Simulation summary

MACE-MPA-0 (machine-learned potential) predicts that monoclinic GaAl2N3 in Cm has a unit cell volume (Z = 4) of 264.4 Å³.